| formula | space group | system | functional | surface ionization potential (IP) [eV] |
|---|---|---|---|---|
| cubic Tl3NbSe4(111) surface | I-43m | top layer Se, then Se, from the bulk band edges | r2SCAN+rVV10 | 6.12 |
| monoclinic Be2Ge2As3P(110) surface | C2 | top layer half a plane of As, then Be, from the bulk band edges | DFT-r2SCAN | 4.82 |
| orthorhombic BaY2O4(100) surface | Pnma | top layer half a plane of Ba, then O, from the bulk band edges | DFT-HSE06 | 4.00 |
| trigonal NiInGaF6(11-22) surface | P312 | top layer F, then NiInGaF4, from the bulk band edges | DFT-HSE06 | 6.86 |
| InNbO3 | R-3 | (0001) surface, ending in In over 3 O, from the bulk band edges | DFT-HSE06 | 4.52 |
| monoclinic Ca2ScMoO6(001) surface | P21/c | top layer 2 O, then ScMo, from the bulk band edges | DFT-HSE06 | 4.58 |
| monoclinic Ta2MoO6(110) surface | C2/m | top layer O, then O and Ta, from the bulk band edges | DFT-HSE06 | 5.05 |
| CdI2-type MgI2(10-11) surface | - | top layer I, then Mg, from the bulk band edges | DFT-HSE06 | 7.46 |